DFT results

Formula & Space group & Case & Method & Remark & Result \\
\hline
P-3m1 BaMg2P2 (0001)/P6322 BaAl2O4 (0001) interface & - & - & r2SCAN+rVV10 & - & work of separation (WoS) 1.67 J m⁻²; shortest interatomic distance across the interface 2.00 Å; interface dipole Δ 1.18 eV \\
Ag12TcAs3Se16 & Cm & - & r2SCAN+rVV10 & - & mean atomic volume 24.6 Å3/atom \\
Ba3Ti2S6 & I4/mmm & +1% biaxial strain in the (001) plane & DFT (r2SCAN) & doubtful: the k-mesh, or the interpolation on it, may be too coarse & frequency of the lowest Γ-point optical mode (negative values denote imaginary frequencies) -124.3 1/cm \\
Cu2SiSe3 & Imm2 & - & hybrid DFT (HSE06) & - & calculated band-gap energy 0.52 eV \\
HfNiGe & Pnma & - & hybrid DFT (HSE06) & - & calculated band-gap energy 0.00 eV \\
Zn2GaAl4 & R-3m & - & DFT (r2SCAN) & - & mean Zn Bader volume 16.4 Å3; mean Ga Bader volume 18.0 Å3; mean Al Bader volume 14.8 Å3 \\
La2ScSnC & P4/mmm & - & DFT (r2SCAN) & - & density of states at the Fermi level 0.64 per eV per atom \\
AgMn2InS4 & I-42m & - & DFT (r2SCAN) & - & Ag phonon band center 69 1/cm; Mn phonon band center 160 1/cm; In phonon band center 123 1/cm; S phonon band center 248 1/cm \\